1. HfPtS4 (hafnium platinum sulfide) (#10), isolated sheet, 3-layer-thick film: PBE+D3(BJ) (remark: doubtful: the cells may differ in a second way, such as a distortion that only some of them made, so their differences needn't come from the stated change) cleavage energy 0.35 J/m2
2. CsCl-type RhAl: r2SCAN volume 13.2 Å^3/atom
3. Li2TcCl6 (lithium technetium chloride) (#162): HSE06 theoretical bandgap 2.77 eV
4. YNi5 (P6/mmm): r2SCAN rms Fermi velocity 3.68 10⁵ m/s, difference in squared plasma frequency (majority spin minus minority spin) 1.6 eV²